ordered W0.5Mo0.5Te in No. 174 was studied in r²SCAN+rVV10, where its spin polarization of the current (negative for minority spin) equals 0.0 %, its square root of the Fermi-surface average of v_F² equals 1.33 10⁵ m/s, its ωp,min over all directions equals 0.86 eV, its resistivity scaling figure of merit ρ0 × λ equals 74.9 10⁻¹⁶ Ω m², its (ρλ)_min (best transport axis) equals 55.8 10⁻¹⁶ Ω m² and its ρ0λ along the worst transport axis equals 90.5 10⁻¹⁶ Ω m². LaNb6S8 in P-3 was studied in r²SCAN+rVV10, where its spin polarization of the current (negative for minority spin) equals 0.0 %, its square root of the Fermi-surface average of v_F² equals 3.51 10⁵ m/s, its ωp,min over all directions equals 1.02 eV, its resistivity scaling figure of merit ρ0 × λ equals 31.5 10⁻¹⁶ Ω m², its (ρλ)_min (best transport axis) equals 13.6 10⁻¹⁶ Ω m² and its ρ0λ along the worst transport axis equals 92.0 10⁻¹⁶ Ω m². CaC2-type lutetium dicarbide was studied in r²SCAN+rVV10, where its spin polarization of the current (negative for minority spin) equals 0.0 %, its square root of the Fermi-surface average of v_F² equals 10.97 10⁵ m/s, its ωp,min over all directions equals 6.96 eV, its resistivity scaling figure of merit ρ0 × λ equals 10.1 10⁻¹⁶ Ω m², its (ρλ)_min (best transport axis) equals 8.2 10⁻¹⁶ Ω m² and its ρ0λ along the worst transport axis equals 11.5 10⁻¹⁶ Ω m². Within r²SCAN, PaPtP in No. 194 is found to have a spin polarization of the current (negative for minority spin) of 0.0 %, an ωp,min over all directions of 1.01 eV, a free-carrier plasma frequency along the direction where it is highest of 2.61 eV, a resistivity scaling figure of merit ρ0 × λ of 35.6 10⁻¹⁶ Ω m², a (ρλ)_min (best transport axis) of 17.0 10⁻¹⁶ Ω m² and a ρ0λ along the worst transport axis of 78.5 10⁻¹⁶ Ω m².